First-principles data

1. hexagonal Nb₄InB₂P (P6̄m2): HSE06 hybrid DFT volume 15.2 Å³ per atom
2. tetragonal Hg₄Ag (I4/m): HSE06 hybrid DFT calculated band gap 0.00 eV
3. TiV2Sn (P42/mmc), neutral V-on-Ti antisite, 32-atom cell: DFT (PBEsol) density of states within about 0.4 eV of the Fermi level 1.354 states/eV per atom
4. tetragonal TaNb₅W₄ (P4/mmm): r2SCAN meta-GGA mean Bader basin volume (Ta) 18.4 Å³, mean Bader basin volume (Nb) 14.8 Å³, mean Bader basin volume (W) 19.4 Å³
5. trigonal Cr₂SbTe₆ (P3̄1m): r2SCAN+rVV10 sizes of spin moments (with spin-orbit coupling, Cr) 3.15 μB, sizes of spin moments (with spin-orbit coupling, Te) 0.15 μB
6. hexagonal Mg₁₂Zn₂In₃Ga (P6̄): LAK density of states within about 0.4 eV of the Fermi level 0.356 states/eV per atom
7. tetragonal Y₂HfIr₄Ga₃ (P4̄m2): r2SCAN meta-GGA calculated band gap with spin-orbit coupling 0.00 eV
8. monoclinic Zn₂Sn₂As₃N (C2), holes in the valence band: r2SCAN + spin-orbit coupling (remark: The undoped crystal's own electrons and holes change the coefficient by 10 μV/K or more up to 10¹⁹ per cm³ at 300 K, up to 10²⁰ at 600 K and up to 10²⁰ at 900 K, and the second set's often at heavier doping and lower temperature too. Those values, of which some even have their sign reversed, hang on the gap, and on giving electrons and holes the same relaxation time. r2SCAN usually makes a gap too narrow. HSE06 gives these bands a gap of 0.27 eV) highest power factor over relaxation time (300 K) 9.7 ×10¹⁰ W/(m K² s), highest power factor over relaxation time (600 K) 34 ×10¹⁰ W/(m K² s), highest power factor over relaxation time (900 K) 61 ×10¹⁰ W/(m K² s)